Crystal; Symmetry; Case; Functional; Result; experimental value
NiSe2; C2/m; +3.6% biaxial strain in the (001) plane; r2SCAN+rVV10; density of states within about 0.2 eV of the Fermi energy 0.538 states/eV per atom; -
paramontroseite O₂V; No. 62; -; DFT (r2SCAN); "Curie temperature 618 K; mean-field critical temperature 910 K; asymptotic Curie temperature 910 K; magnon bandwidth W 695 meV"; O2V (rutile, P42/mnm): Curie-Weiss temperature = -720 K (magnetic susceptibility)